First-principles data

Crystal, Symmetry, Functional, Result
In4B3Sb3As4, R3m, r²SCAN, cell volume V (hexagonal axes) 995.2 Å³; number of atoms in the cell 42
CsCuS, P6_3/mmc, GGA-PBEsol, unit cell volume 144.9 Å³; number of atoms in the cell 6
WPt3, P63/mmc, EAM (force field), cell volume 128.3 Å³; number of atoms in the cell 8; volume per atom 16.04 Å³
NiFe2O4, Ima2, r2SCAN+U, unit-cell volume 588.6 Å³; number of atoms in the cell 56; volume per atom 10.51 Å³
Zn4SSeTe2, Pm, GGA-PBEsol, cell volume 193.6 Å³; number of atoms in the cell 8
SrAlGaS4, I222, MS1, unit-cell volume (14 atoms) 339.8 Å³
SrIrZn2, R-3m, r²SCAN, conventional cell volume (hexagonal axes) 704.5 Å³; number of atoms in the cell 36; volume per atom 19.57 Å³
Zn3WO6, I-42m, r2SCAN+rVV10, volume of the conventional unit cell (Z = 4) 461.2 Å³